Sc3InO6 (R3) | SevenNet-l3i5 (machine-learned potential) | volume 12.3 A^3/atom
Pb4SSe2Te (R3m), P = 1.5 GPa | r²SCAN+SOC | volume 29.0 A^3/atom
RuAl2 (I4/mmm), -1.5% biaxial strain in the (100) plane | r²SCAN | volume 13.4 A^3/atom
LaCo6Sn4 (P-6m2) | r²SCAN | volume 17.6 A^3/atom
YAuSe2 (P-421m) | r²SCAN | volume 24.1 A^3/atom
La2FeS4 (P21/c) | r²SCAN+rVV10 | volume 23.8 A^3/atom
Zn3Te2Se (Cc) | r²SCAN+rVV10 | volume 26.1 A^3/atom
InB3P2As2 (P3m1) | rev-vdW-DF2 | volume 15.9 A^3/atom